{"formula": "sulfur (S)", "sg": "P4/n", "xc": "rev-vdW-DF2", "volume of the conventional unit cell [Å³]": 449.9, "number of atoms in the cell": 16}
{"formula": "Nb6TaSb", "sg": "Pm-3", "xc": "r2SCAN meta-GGA", "volume of the conventional unit cell (Z = 1) [Å³]": 147.4}
{"formula": "chlorine trifluoride (ClF3)", "sg": "P1", "xc": "r2SCAN+rVV10", "volume of the conventional unit cell [Å³]": 62.24, "number of atoms in the cell": 4, "volume per atom [Å³]": 15.56}
{"formula": "fluorite-type germanium dioxide", "xc": "rigid-ion Morse (force field)", "volume of the conventional unit cell (12 atoms) [Å³]": 107.3}
{"formula": "Au5Ir3", "sg": "P4/mmm", "xc": "DFT (PBEsol)", "volume of the conventional unit cell (8 atoms) [Å³]": 126.7}
{"formula": "Cu2Ti", "sg": "P6/mmm", "xc": "DFT (PBEsol)", "volume of the conventional unit cell (Z = 1) [Å³]": 38.29}
{"formula": "wolframite indium tantalate", "sg": "P2/c", "xc": "SevenNet-l3i5 (machine-learned potential)", "volume of the conventional unit cell [Å³]": 150.4, "number of atoms in the cell": 12, "volume per atom [Å³]": 12.53}
{"formula": "CdI2-type vanadium(II) chloride", "sg": "P-3m1", "xc": "DFT-LDA", "remark": "not the ground state", "volume of the conventional unit cell [Å³]": 58.31, "number of atoms in the cell": 3}
{"formula": "TaNS", "sg": "P4/nmm", "xc": "r2SCAN meta-GGA", "volume of the conventional unit cell [Å³]": 76.86, "number of formula units Z": 2}
{"formula": "Au2TaMg", "sg": "P4/mmm", "xc": "SevenNet-l3i5 (machine-learned potential)", "volume of the conventional unit cell [Å³]": 71.25, "number of atoms in the cell": 4}
{"formula": "Nb8Te3", "sg": "R-3m", "xc": "optPBE-vdW", "volume of the conventional unit cell (hexagonal axes) [Å³]": 669.2, "number of atoms in the cell": 33, "volume per atom [Å³]": 20.28}
{"formula": "NiPtSr", "sg": "Imma", "xc": "r2SCAN meta-GGA", "volume of the conventional unit cell (12 atoms) [Å³]": 219.1}